DFT results

Crystal, Space group, Method, Remark, Result
ErPtSn, "P6̄2m, No. 189", DFT-r2SCAN, -, conventional cell volume (Z = 3) 190.4 Å³
Fe₂Pt₂PdNi, "P4mm, No. 99", DFT-PBEsol, -, conventional cell volume 78.86 Å³; number of formula units Z 1; volume per atom 13.14 Å³
InGa2Al2Sb5, Cm, PET-OMAD-S (machine-learned potential), -, conventional cell volume (20 atoms) 597.7 Å³; volume per atom 29.88 Å³
corundum-type In₂O₃, "R3̄c, No. 167", PBE+D3(BJ), -, "conventional cell volume (hexagonal axes, Z = 6) 395.9 Å³; volume per atom 13.20 Å³"
Li₆CTe, "P6̄m2, No. 187", DFT-PBE, -, conventional cell volume (Z = 1) 125.2 Å³
Mg₈Sn₂Se₅STe₄, "Pm, No. 6", SevenNet-0 (machine-learned potential), -, conventional cell volume (20 atoms) 484.4 Å³
Sr₁₆Sn₇TeO₃₂, "P2/m, No. 10", r2SCANh, -, conventional cell volume (56 atoms) 837.2 Å³
NaAgF2, P3m1, vdW-DF2, -, conventional cell volume (12 atoms) 177.4 Å³; volume per atom 14.79 Å³
WMoP₃Bi, "Cm, No. 8", DFT-r2SCAN, -, conventional cell volume 204.5 Å³; number of formula units Z 2
Pd₅InSe, "P4/mmm, No. 123", DFT-r2SCAN, -, conventional cell volume 115.8 Å³; number of formula units Z 1; volume per atom 16.54 Å³
MgFeP₄O₁₂, "C2/c, No. 15", r2SCAN+U, -, conventional cell volume 863.3 Å³; number of atoms in the cell 72; volume per atom 11.99 Å³
WTi2VC4, R3m, DFT-PBEsol, -, conventional cell volume (hexagonal axes) 232.3 Å³; number of atoms in the cell 24
LaAs, F-43m, PET-OMAD-S (machine-learned potential), -, conventional cell volume 305.3 Å³; number of atoms in the cell 8
tavorite LiFe(SO₄)F, -, r2SCAN+U, -, conventional cell volume (16 atoms) 182.9 Å³
MoRu₂Al, "P4/mmm, No. 123", DFT-PBEsol, -, conventional cell volume 54.96 Å³; number of atoms in the cell 4
TiRuNiPt, "P4mm, No. 99", PET-OMat-S (machine-learned potential), -, conventional cell volume (4 atoms) 56.19 Å³
SrBiO3, R-3, PBEsol+D3(BJ), -, "conventional cell volume (hexagonal axes, Z = 6) 470.3 Å³"
VPt₃S₄Se₄, "Pm, No. 6", HSE06+D3, -, conventional cell volume (Z = 1) 234.8 Å³
Hf₂ZrN, "Cmmm, No. 65", DFT-PBEsol, -, conventional cell volume 137.6 Å³; number of atoms in the cell 8; volume per atom 17.20 Å³
InBiSe4, P2/c, DFT-r2SCAN, -, conventional cell volume 369.9 Å³; number of formula units Z 2
HfCo2Ag, P4/mmm, PET-OMat-S (machine-learned potential), -, conventional cell volume (4 atoms) 57.43 Å³; volume per atom 14.36 Å³
AgBiS2, R-3m, SevenNet-0 (machine-learned potential), -, "conventional cell volume (hexagonal axes, Z = 3) 271.4 Å³"
YLaAl2Si2, P-3m1, TM, -, conventional cell volume 125.5 Å³; number of formula units Z 1; volume per atom 20.92 Å³
Ba₃GeO₅, "P4̄3m, No. 215", OFR2, -, conventional cell volume 168.8 Å³; number of atoms in the cell 9
La₆InGa, "P6̄m2, No. 187", DFT-PBEsol, -, conventional cell volume 236.5 Å³; number of formula units Z 1
TaNb₂Mo₁₃, "P4/mmm, No. 123", HISS, -, conventional cell volume (16 atoms) 251.1 Å³
Ag₅SbSe₄, "C2/m, No. 12", SOGGA, -, conventional cell volume (Z = 2) 418.6 Å³; volume per atom 20.93 Å³
V2NiSi2, C2/m, DFT-r2SCAN, -, conventional cell volume 255.0 Å³; number of atoms in the cell 20; volume per atom 12.75 Å³
SrAg₂SnS₂Se₂, "C2, No. 5", DFT-HSE06, -, conventional cell volume 415.8 Å³; number of formula units Z 2
Ba₁₀InGa, "I4/mmm, No. 139", MACE-MPA-0 (machine-learned potential), -, conventional cell volume 1293 Å³; number of formula units Z 2
RhCoAl₂, "C2/m, No. 12", PW91, not the ground state, conventional cell volume (Z = 2) 107.8 Å³
NaSrCu₂P₂, "Pnnm, No. 58", DFT-r2SCAN, -, conventional cell volume 237.7 Å³; number of formula units Z 2